Simulation summary

DFT (PBEsol) gives LaYCu2S4 (space group P-3m1) (-0.75% biaxial strain in the (11-20) plane) a strain energy of 0.998 meV atom⁻¹ and a ⟨σ∥⟩ (tension positive) of -0.791 GPa. GFN1-xTB (tight binding) predicts that ordered Sn0.125Si0.875 (space group #115) (+1% biaxial strain in the (001) plane, other dimensions held) has a strain energy of 2.459 meV atom⁻¹ and a ⟨σ∥⟩ (tension positive) of 1.671 GPa. DFT (PBEsol) predicts that ordered In0.8Al0.1Ga0.1P0.6Sb0.4 (space group #5) (+4.5% shear strain between [100] and [010]) has a strain energy of 6.046 meV atom⁻¹ and a σ_shear of 1.557 GPa. DFT (PBEsol) gives IrIn6 (space group #123) (-3% biaxial strain in the (001) plane, other dimensions held) (remark: doubtful: two programs disagree under PBEsol) a strain energy of 20.37 meV atom⁻¹. PET-OMat-S+D3(BJ) (machine-learned potential) predicts that GaAl3BP5 (space group #160) (+2% biaxial strain in the (0001) plane, other dimensions held) has a strain energy of 9.951 meV atom⁻¹ and a ⟨σ∥⟩ (tension positive) of 4.147 GPa. PET-OMat-S (machine-learned potential) predicts that NaSr2AcTe2Se2 (space group P2/m) (+1% uniaxial strain along [010]) has a strain energy of 0.597 meV atom⁻¹ and a longitudinal stress in uniaxial tension (+) or compression (−) of 0.549 GPa. HSE06 hybrid DFT predicts that PtAu2 (space group #12) (+2.4% uniaxial strain along [100]) (remark: doubtful) has a strain energy of 1.661 meV atom⁻¹. PET-MAD-S 1.6 (machine-learned potential) gives Nb3MoRu2 (space group Cmmm) (+1.5% biaxial strain in the (001) plane, other dimensions held) a strain energy of 10.15 meV atom⁻¹ and a ⟨σ∥⟩ (tension positive) of 6.599 GPa.